Simulation summary

Task: estimate the PBEsol result for Pb2Hg2SeS3 [P3m1, No. 156].
Answer: volume of the unit cell 428.9 Å³ and number of atoms in the cell 16

Q: What does PBEsol give for MoNbV2C3 [R3m]?
A: The unit cell volume (hexagonal axes, 21 atoms) is 222.0 Å³.

Task: estimate the PBEsol result for SnGeO4 [I-4m2, No. 119].
Answer: unit cell volume 146.1 Å³ and number of formula units Z 2

Task: estimate the SCAN+rVV10 result for Rb2PbHfSe4 [P2/m, No. 10].
Answer: volume of the conventional unit cell 238.8 Å³ and number of atoms in the cell 8

Q: What does optB88-vdW give for HfSiO4 [Cmmm]?
A: The unit cell volume (Z = 2) is 122.3 Å³.

Task: estimate the PBEsol result for MgCd2ZnO4 [Pmm2, No. 25].
Answer: conventional cell volume 110.5 Å³ and number of formula units Z 1

Q: What does PBEsol give for Mg4La4Bi3SbO2 [Amm2, No. 38]?
A: The unit cell volume (28 atoms) is 662.4 Å³ and the volume per atom is 23.66 Å³.

Task: estimate the r2SCAN+rVV10 result for MgGa2Te4 [I-42m, No. 121].
Answer: volume of the conventional unit cell (14 atoms) 443.0 Å³

Q: What does optB86b-vdW give for MgLa3N [Pmmm, No. 47]?
A: The unit cell volume is 136.5 Å³ and the number of formula units Z is 1.

Task: estimate the r2SCAN+rVV10 result for KAs4O6Cl [P6/mmm, No. 191].
Answer: volume of the conventional unit cell (Z = 1) 207.6 Å³

Task: estimate the PBE result for Cu5Al3 [P-6m2, No. 187].
Answer: volume of the unit cell (Z = 1) 110.1 Å³ and volume per atom 13.76 Å³

Task: estimate the MACE-MPA-0 (machine-learned potential) result for Nb2CSn MAX phase.
Answer: unit cell volume (8 atoms) 128.6 Å³ and volume per atom 16.07 Å³

Task: estimate the LDA result for cubic GaV4S8.
Answer: cell volume V (52 atoms) 835.6 Å³ and volume per atom 16.07 Å³

Task: estimate the SOGGA11 result for Cs2CoS2F [P-3m1, No. 164].
Answer: unit cell volume 149.6 Å³ and number of atoms in the cell 6

Task: estimate the HSE06 result for VCrN [P-31m, No. 162].
Answer: cell volume (18 atoms) 173.3 Å³

Task: estimate the r2SCAN+rVV10 result for TlSbAs4S2 [Pc, No. 7].
Answer: volume of the unit cell (16 atoms) 405.4 Å³ and volume per atom 25.34 Å³